Simulation summary

LaAg4Ga2 in Cmmm
functional: r2SCAN
spectral width of the hyperbolic regime: 0.00 eV
avg. Im ε_inter for λ from 800 to 2500 nm: 36

ZrPd5Al4 in P4/mmm
functional: r2SCAN
spectral width of the hyperbolic regime: 0.00 eV
avg. Im ε_inter for λ from 800 to 2500 nm: 23

Ca2Ni4Ge3Sb in P-4m2
functional: r2SCAN
spectral width of the hyperbolic regime: 0.10 eV
avg. Im ε_inter for λ from 800 to 2500 nm: 37

LaPt2CuAl in I-4m2
functional: r2SCAN
spectral width of the hyperbolic regime: 0.00 eV
avg. Im ε_inter for λ from 800 to 2500 nm: 42

Sr2PdAuGa4 in Amm2
functional: r2SCAN
spectral width of the hyperbolic regime: 0.00 eV
avg. Im ε_inter for λ from 800 to 2500 nm: 34

MgCu5 in C2/m
functional: r2SCAN
spectral width of the hyperbolic regime: 0.00 eV
avg. Im ε_inter for λ from 800 to 2500 nm: 14

La2In3Al in Fmmm
functional: r2SCAN
spectral width of the hyperbolic regime: 0.00 eV
avg. Im ε_inter for λ from 800 to 2500 nm: 26

BaInSn4 in Immm
functional: r2SCAN
spectral width of the hyperbolic regime: 0.00 eV
avg. Im ε_inter for λ from 800 to 2500 nm: 53

LaRuZn in P-62m
functional: r2SCAN
spectral width of the hyperbolic regime: 0.00 eV
avg. Im ε_inter for λ from 800 to 2500 nm: 52

Sr2Pd5Ag5 in Pmmm
functional: r2SCAN
spectral width of the hyperbolic regime: 0.00 eV
avg. Im ε_inter for λ from 800 to 2500 nm: 21

Ni7B3 in P6_3mc
functional: r2SCAN
spectral width of the hyperbolic regime: 0.00 eV
avg. Im ε_inter for λ from 800 to 2500 nm: 48

Y3AuGa12 in P4/mmm
functional: r2SCAN
spectral width of the hyperbolic regime: 0.00 eV
avg. Im ε_inter for λ from 800 to 2500 nm: 61

Ca5In4Al in P4/mmm
functional: r2SCAN
spectral width of the hyperbolic regime: 0.00 eV
avg. Im ε_inter for λ from 800 to 2500 nm: 12

BaMg10Ag2 in Fmmm
functional: r2SCAN
spectral width of the hyperbolic regime: 0.00 eV
avg. Im ε_inter for λ from 800 to 2500 nm: 51

MgVRh in I4/mmm
functional: r2SCAN
spectral width of the hyperbolic regime: 0.00 eV
avg. Im ε_inter for λ from 800 to 2500 nm: 40

Zn8Ga2Al in C2/m
functional: r2SCAN
spectral width of the hyperbolic regime: 0.00 eV
avg. Im ε_inter for λ from 800 to 2500 nm: 62

ScPdGa2 in Cmcm
functional: r2SCAN
spectral width of the hyperbolic regime: 0.00 eV
avg. Im ε_inter for λ from 800 to 2500 nm: 29

PtCu5Al2 in Pbam
functional: r2SCAN
spectral width of the hyperbolic regime: 0.00 eV
avg. Im ε_inter for λ from 800 to 2500 nm: 38

Ca2InGa2 in Cmmm
functional: r2SCAN
spectral width of the hyperbolic regime: 0.00 eV
avg. Im ε_inter for λ from 800 to 2500 nm: 19

La2TeS in R-3m
functional: r2SCAN+rVV10
spectral width of the hyperbolic regime: 0.19 eV
avg. Im ε_inter for λ from 800 to 2500 nm: 33

TmPdZn in Pnma
functional: r2SCAN
spectral width of the hyperbolic regime: 0.00 eV
avg. Im ε_inter for λ from 800 to 2500 nm: 39

La2CuAl3 in P63/mmc
functional: r2SCAN
spectral width of the hyperbolic regime: 0.00 eV
avg. Im ε_inter for λ from 800 to 2500 nm: 46

Cu2Zn8Al in C2/m
functional: r2SCAN
spectral width of the hyperbolic regime: 0.00 eV
avg. Im ε_inter for λ from 800 to 2500 nm: 55

MnNi2Zn2 in C2/m
functional: r2SCAN
spectral width of the hyperbolic regime: 0.00 eV
avg. Im ε_inter for λ from 800 to 2500 nm: 19

YRhPt2 in P4/mmm
functional: r2SCAN
spectral width of the hyperbolic regime: 0.00 eV
avg. Im ε_inter for λ from 800 to 2500 nm: 31

Mg3HfNi8 in R3m
functional: r2SCAN
spectral width of the hyperbolic regime: 0.00 eV
avg. Im ε_inter for λ from 800 to 2500 nm: 48

La2YScO in P4/mmm
functional: r2SCAN+rVV10
spectral width of the hyperbolic regime: 0.00 eV
avg. Im ε_inter for λ from 800 to 2500 nm: 34

CaAg2Sb2 in Cmcm
functional: r2SCAN
spectral width of the hyperbolic regime: 0.00 eV
avg. Im ε_inter for λ from 800 to 2500 nm: 22

CaPd3Al5 in Cmcm
functional: r2SCAN
spectral width of the hyperbolic regime: 0.00 eV
avg. Im ε_inter for λ from 800 to 2500 nm: 42

LiCu6Al6 in Immm
functional: r2SCAN
spectral width of the hyperbolic regime: 0.00 eV
avg. Im ε_inter for λ from 800 to 2500 nm: 59

HfTa5C6 in C2/m
functional: r2SCAN
spectral width of the hyperbolic regime: 0.00 eV
avg. Im ε_inter for λ from 800 to 2500 nm: 16

Ca2NiPtZn in Imm2
functional: r2SCAN
spectral width of the hyperbolic regime: 0.00 eV
avg. Im ε_inter for λ from 800 to 2500 nm: 23